Calculated properties

Calculations on Ni4 Sc3 Si4 (#71) with DFT-r2SCAN yield a √⟨u²⟩ per Cartesian component for Sc at 298 K of 0.071 Å, a √⟨u²⟩ per Cartesian component for Ni at 298 K of 0.069 Å and a √⟨u²⟩ per Cartesian component for Si at 298 K of 0.067 Å. Calculations on Sc on Mo's site in 2H-MoS2 (P63/mmc) with r²SCAN+rVV10 with HSE06 band edges (remark: further charges may be stable) yield a (0/−1) CTL above the VBM of 0.17 eV, a (0/−1) CTL below the CBM of 1.30 eV, a (−1/−2) CTL above the VBM of 0.93 eV and a (−1/−2) CTL below the CBM of 0.55 eV. Calculations on Mg3Hf4Zr2 (P-1) (at 2 GPa) with DFT-PBEsol (remark: without LO-TO splitting) yield a top zone-centre optical mode of 256 cm-1. Calculations on GaBPSb (I212121) with DFT-PBEsol yield a minimum optical phonon frequency ω_min at the Γ point (imaginary modes negative) of 89.27 cm-1.